{"formula": "Mo3Si4Zr2", "sg": "P2_1/c", "xc": "r²SCAN", "volume [Å³/atom]": 15.6}
{"formula": "WC-type NNb", "xc": "r2SCAN with spin–orbit coupling", "remark": "The undoped crystal's own electrons and holes change the coefficient by 10 μV/K or more up to 10²⁰ per cm³ at 300 K, up to 10²¹ at 600 K and up to 10²¹ at 900 K, and the second set's often at heavier doping and lower temperature too. Those values hang on the overlap, and on giving electrons and holes the same relaxation time. r2SCAN can close a real gap. HSE06 gives these bands no gap", "undoped conductivity over relaxation time (a, 300 K) [×10¹⁸ per Ω m s]": 36, "undoped conductivity over relaxation time (a, 600 K) [×10¹⁸ per Ω m s]": 40, "undoped conductivity over relaxation time (a, 900 K) [×10¹⁸ per Ω m s]": 46, "undoped conductivity over relaxation time (c, 300 K) [×10¹⁸ per Ω m s]": 24, "undoped conductivity over relaxation time (c, 600 K) [×10¹⁸ per Ω m s]": 26, "undoped conductivity over relaxation time (c, 900 K) [×10¹⁸ per Ω m s]": 30}
{"formula": "Y2Rh9B6", "sg": "P6/mmm", "xc": "r²SCAN", "bulk modulus [GPa]": 220}
{"formula": "CeHPo", "sg": "P-6m2", "xc": "r²SCAN", "remark": "Four compounds that might be among its lowest competing phases went uncalculated, so the energy above the hull may be too low", "energy above hull [meV/atom]": 0.0}
{"formula": "Ge8SiSn3", "sg": "P3m1", "case": "aluminum incorporated on the silicon sublattice (AlSi), 1 in 4", "xc": "DFT-LDA", "remark": "doubtful", "substitution energy [eV]": -0.18}
{"formula": "Pt(001) on a Sc2O3(110) (bixbyite structure) substrate", "xc": "r2SCAN+rVV10 with HSE06 band edges", "electron barrier [eV]": 3.21}
{"formula": "AuBaSn3", "sg": "I4mm", "xc": "r²SCAN", "magnetic moment [μB/atom]": 0.00}
{"formula": "Ba2MoNbO6", "sg": "Fm-3m", "xc": "r2SCAN+U", "bulk over shear modulus": 1.72, "longitudinal sound speed [km/s]": 6.65, "transverse sound speed [km/s]": 3.80, "mean sound speed [km/s]": 4.23, "Debye temperature [K]": 523, "minimum lattice thermal conductivity [W/(m K)]": 1.4}
{"formula": "Ba3O13P4", "sg": "P-1", "xc": "r²SCAN", "remark": "without LO-TO splitting", "highest zone-center phonon [cm-1]": 1232}
{"formula": "P8Sr5", "sg": "C2/m", "case": "vacant phosphorus site (VP), site 4i at 0.45 0 0.34", "xc": "HSE", "remark": "further charges may be stable", "transition level above valence band (+1/-1) [eV]": 1.82, "transition level below conduction band (+1/-1) [eV]": 0.05}
{"formula": "SrP(10-10)/CaS(100) interface", "xc": "r2SCAN+rVV10", "work of separation [J/m²]": 0.820, "shortest distance across [Å]": 2.95, "interface dipole [eV]": -0.0723}
{"formula": "KTiO3", "sg": "C2/m", "xc": "HSE", "formation energy [eV/atom]": -2.35}
{"formula": "C2HgN2Se2", "sg": "Cmce", "xc": "r2SCAN+D3(BJ)", "formation energy [eV/atom]": 0.63}
{"formula": "Ag3O4V", "sg": "I-42m", "xc": "HSE", "computed least direct gap [eV]": 2.36, "computed band gap with spin-orbit coupling [eV]": 1.99}
{"formula": "Sc4Rh3Al16", "sg": "P4/mmm", "xc": "r²SCAN", "electrons per atom (filled shells, Sc 3d)": 2.1, "band centre from the Fermi level (filled shells, Sc 3d) [eV]": -2.01, "electrons per atom (filled shells, Rh 4d)": 8.6, "band centre from the Fermi level (filled shells, Rh 4d) [eV]": -3.45, "electrons per atom (filled shells, Al 3p)": 2.2, "band centre from the Fermi level (filled shells, Al 3p) [eV]": -3.48}
{"formula": "AgSe8Ti4", "sg": "R-3m", "xc": "r²SCAN", "magnetic moment [μB/atom]": 0.06}
{"formula": "Be4H2O9Si2", "sg": "Cmc2_1", "xc": "r²SCAN", "electrons per atom (filled shells, H 1s)": 0.3, "band centre from the valence band top (filled shells, H 1s) [eV]": -5.21, "electrons per atom (filled shells, Si 3p)": 0.9, "band centre from the valence band top (filled shells, Si 3p) [eV]": -4.25, "electrons per atom (filled shells, O 2p)": 5.1, "band centre from the valence band top (filled shells, O 2p) [eV]": -2.69}
{"formula": "As3Cd2Eu2", "sg": "C2/m", "case": "151Eu Mössbauer spectrum", "xc": "r2SCAN+rVV10", "mean isomer shift against EuF3 [mm/s]": -10.7}
{"formula": "CaGa2VO6", "sg": "C2/c", "xc": "r2SCAN+U", "nearest neighbours (V–O) [Å]": 1.77, "nearest neighbours (Ga–O) [Å]": 1.87, "nearest neighbours (Ca–O) [Å]": 2.37}
{"formula": "Ba2Cu3F10", "sg": "C2/m", "xc": "r2SCAN+U", "mean Bader charge (Ba) [e]": 1.74, "mean Bader charge (Cu) [e]": 1.45, "mean Bader charge (F) [e]": -0.78}
{"formula": "6H-SiC(0001) contacted by ZrZn", "xc": "r2SCAN with HSE06 band edges", "remark": "this method failed its lab check", "electron barrier [eV]": 0.98, "hole barrier [eV]": 1.93}
{"formula": "LaN2Y", "sg": "R-3m", "xc": "HSE", "volume [Å³/atom]": 16.4}
{"formula": "francisite (BiClCu3O8Se2)", "xc": "r2SCAN+U+rVV10", "magnetic moment [μB/atom]": 0.20}
{"formula": "ZrVNb2N4", "sg": "Pmm2", "xc": "GGA-PBEsol", "formation energy [eV/atom]": -1.36}